[DFT-r2SCAN] Mo₃Zn₃N (Fd3̄m, #227), nitrogen self-interstitial: binding energy of a single interstitial N atom = -0.58 eV, V(host + one N atom) − V(host) = 6.6 Å^3, net cell magnetic moment change ΔM for one added N atom = 0.00 μ_B